We ran r2SCAN+U on K2ScV3F12 (space group R-3m) and found that its V/N is 16.2 Å³ per atom. We ran r2SCAN+rVV10 on amorphous SiO$_2$-La$_2$O$_3$-P$_2$O$_5$ (molar ratio 66.7:26:7.3) (remark: a learned potential made the glass; this method failed its lab check; its conductivities tend to be low) and found that its Allen-Feldman thermal conductivity at 300 K is 0.582 W/m·K and its thermal diffusivity α at 300 K is 0.295 mm²/s. When MgZn2WO6 (space group R3) is calculated with DFT-r2SCAN, the bulk modulus divided by modulus of rigidity is 2.03, the speed of sound (longitudinal) is 6.19 km/s, the shear wave velocity is 3.37 km/s, the Debye-averaged speed of sound is 3.76 km/s, the Debye temperature is 509 K and the amorphous limit of the lattice thermal conductivity is 1.5 W/m·K. When HgLiAgSiS$_4$ (space group #82) (using the AgLiHgSiSe$_4$ cell parameters) is calculated with Hartree-Fock+SOC, the theoretical smallest valence-to-conduction band gap at the same k-point is 8.100 eV. We ran r2SCAN with HSE06 band edges on a substitutional fluorine impurity at the oxygen site (F$_{O}$) in Mo$_2$ZnO$_7$ (space group #4) (Wyck. 2a, frac. coords. 0.25 0.79 0.41, most defect-favoring growth limit) and found that its formation energy (E$_F$ = E$_g$/2) is 0.20 eV. When L12 SnPt$_3$ (space group #221) is calculated with DFT-r2SCAN, the Raman efficiency of the strongest peak is 0 ×10⁻⁹ per cm per sr and the total Raman scattering efficiency is 0 ×10⁻⁹ per cm per sr. When RhAsTe (space group #198) is calculated with DFT-r2SCAN, the mean vibrational wavenumber of the Rh sublattice is 186 1/cm, the mean vibrational wavenumber of the As sublattice is 195 1/cm and the mean vibrational wavenumber of the Te sublattice is 155 1/cm. We ran DFT-r2SCAN on a (010)-oriented RuTeSe surface (space group #61) and found that its surface formation energy is 0.83 J/m².